crystal & symmetry & case & functional & mean lattice thermal conductivity at 300 K by the Boltzmann equation in a learned potential, with one element's mass changed [W/(m K)] & mean lattice thermal conductivity with one isotope of each element at 300 K by the Boltzmann equation in a learned potential, with one element's mass changed [W/(m K)] & mean width of the phonons, as a share of their frequency, at 300 K by the Boltzmann equation in a learned potential, with one element's mass changed [%] & share of the lattice thermal conductivity that is tunnelling between modes at 300 K by the Boltzmann equation in a learned potential, with one element's mass changed [%] & share of the heat-carrying phonons' scattering that is by four-phonon collisions at 300 K by the Boltzmann equation in a learned potential, with one element's mass changed [%] & free path beyond which half of the heat is carried at 300 K by the Boltzmann equation in a learned potential, with one element's mass changed [nm] \\
\hline
Lu2Cu2O5 & Pna21 & temperature: 300, mass of: Lu, mass: 64.0 & Boltzmann equation in PET-OMat, on a structure that the potential relaxed and DFT didn't, with Lu's mass set to 64 & 7.85 & 7.90 & 1.75 & 6.70 & 4.9 & 66.4 \\